crystal & space group & method & remark & result \\
\hline
Ag2Cu3 & C2/m & r2SCAN+rVV10 & - & cell volume (10 atoms) 136.3 Å³ \\
K₂HgSeTe & P2₁/m & r2SCAN+D3(BJ)-ATM & - & cell volume 366.2 Å³; number of atoms in the cell 10 \\
In₅AlP₄Sb₂ & P3m1 & PET-OMAD-S (machine-learned potential) & - & cell volume (12 atoms) 327.2 Å³ \\
ScNi2Al5 & I4/mmm & DFT (r2SCAN) & - & cell volume (Z = 2) 232.0 Å³ \\
Pd6TlSb & P4/mmm & DFT (PBEsol) & - & cell volume 127.6 Å³; number of atoms in the cell 8; volume per atom 15.96 Å³ \\
In2Ga2SSe5 & P-3m1 & BEEF-vdW & - & cell volume 260.1 Å³; number of formula units Z 1 \\
KTlSe & F4̄3m & hybrid DFT (HSE06) & - & cell volume (Z = 16) 2368 Å³ \\
SnSeTe & I212121 & DFT (PBEsol) & doubtful: it relaxed to a cell whose proportions differ from the given one's by over 8% & cell volume 400.5 Å³; number of atoms in the cell 12 \\
Ga2Te2ICl & Cm & r2SCAN+rVV10 & - & cell volume 409.2 Å³; number of formula units Z 2 \\
Cd₂MgSSe₂ & I4̄m2 & SevenNet-l3i5 (machine-learned potential) & - & cell volume (12 atoms) 332.5 Å³; volume per atom 27.71 Å³ \\
zinc aluminum telluride (ZnAl₂Te₄) & P4̄2m & PET-MAD-S 1.6 (machine-learned potential) & - & cell volume (7 atoms) 215.5 Å³ \\
Ni₃Cu & R3̄m & DFT (r2SCAN) & - & cell volume (hexagonal axes, Z = 6) 256.8 Å³ \\